{"compound": "Pd2PtGa", "space_group": "P4/mmm", "method": "r2SCAN", "Vzz(Pd) [×10²¹ V/m²]": -4.65, "EFG asymmetry (Pd)": 0.35, "magnitude of CQ(Pd) [MHz]": 74.2, "highest nuclear quadrupole resonance frequency of palladium [MHz]": 21.8, "Vzz(Ga) [×10²¹ V/m²]": 0.73, "EFG asymmetry (Ga)": 0.00}